compound & space group & case & method & result \\
\hline
AgScP₂S₆ & P3̄1c, #163 & missing P atom & HSE06 & trap level E_t − E_v (1−/1+) 1.56 eV; trap depth E_c − E_t (1−/1+) 1.40 eV \\
MoRh6Ir2 & C2/m & - & r2SCAN & smallest rhodium–rhodium separation d_min 2.66 angstrom; shortest Mo–Rh bond length 2.67 angstrom; shortest Rh–Ir bond length 2.67 angstrom \\
Mo3Mn3B4 & Amm2 & - & r2SCAN+DMFT at 600 K with a fixed double counting & share of the density of states projected onto magnetic ions at the poorer gap edge in dynamical mean-field theory (0 if there is no gap or a wide band sets it) 0.00 %; average long-lived magnetic moment of the Mn atoms from DMFT 1.41 μB \\
CaGa & Cmcm, #63 & - & r2SCAN & V/N 25.7 Å³ per atom \\